Within r2SCAN+rVV10, Zr2PI2 in P-3m1, no. 164 is found to have a ΔE_hull of 0.0 meV/atom, a cohesive energy of 5.03 eV/atom, a density of states at the Fermi level of 0.23 per eV per atom, a bare electronic specific heat coefficient γ of 2.75 mJ/(mol K²), a mass per unit volume of 5.83 g/cm³ and an energy of formation including the spin-orbit interaction of -1.336 eV/atom.
Within r²SCAN, YSc3Au4 in R-3m is found to have a ΔE_hull of 24 meV/atom, a cohesive energy of 4.60 eV/atom, a density of states at the Fermi level of 0.56 per eV per atom, a bare electronic specific heat coefficient γ of 10.48 mJ/(mol K²), a mass per unit volume of 10.29 g/cm³ and an energy of formation including the spin-orbit interaction of -0.894 eV/atom.
Within r²SCAN, La3AuZn2 in P4/mmm is found to have a ΔE_hull of 14 meV/atom, a cohesive energy of 3.53 eV/atom, a density of states at the Fermi level of 0.80 per eV per atom, a bare electronic specific heat coefficient γ of 11.22 mJ/(mol K²), a mass per unit volume of 7.75 g/cm³ and an energy of formation including the spin-orbit interaction of -0.512 eV/atom.
SnV2O6 in C2/m was studied in r²SCAN, where its ΔE_hull equals 88 meV/atom, its cohesive energy equals 5.59 eV/atom, its density of states at the Fermi level equals 0.19 per eV per atom, its bare electronic specific heat coefficient γ equals 3.96 mJ/(mol K²), its mass per unit volume equals 5.24 g/cm³ and its energy of formation including the spin-orbit interaction equals -2.291 eV/atom.